Simulation summary

With DFT (PBEsol), we obtain for a neutral Sb vacancy defect in Hf3Ti7Ga3Sb3 [P-62m] (periodic cell with 32 atoms) a density of states within about 0.4 eV of the Fermi level of 0.898 states/eV per atom.
With DFT (r2SCAN), we obtain for La3Mg2Pt3 [P63/mcm] a mean Bader basin volume (La) of 24.5 Å³, a mean Bader basin volume (Mg) of 7.3 Å³ and a mean Bader basin volume (Pt) of 34.3 Å³.